formula; symmetry; functional; result
CrSbO3; R-3, no. 148; r2SCAN+U+rVV10; "cell volume (hexagonal axes) 435.3 Å³; number of atoms in the cell 30"
ZnHg3Te4; Amm2, no. 38; Stillinger-Weber (force field); "conventional cell volume 516.6 Å³; number of atoms in the cell 16"